Calculated properties

crystal  space group  system  theory  remark  number of unpaired spins in charge state +1  number of unpaired spins in charge state 0
K7BaY2B15O30  R32  Zr on Y's site  r2SCAN with HSE06 band edges  further charges may be stable  0.00  1